Formula, Space group, Functional, Electric field gradient V_zz at Pd [×10²¹ V/m²], Pd quadrupolar asymmetry parameter η_Q, Absolute value of eQV_zz/h at the palladium nucleus [MHz], Highest ν_NQR(Pd) [MHz], Electric field gradient V_zz at Ga [×10²¹ V/m²], Ga quadrupolar asymmetry parameter η_Q
Ba2RhPdGa6, R-3m, r2SCAN meta-GGA, 2.97, 0.00, 47.4, 14.2, -8.68, 0.52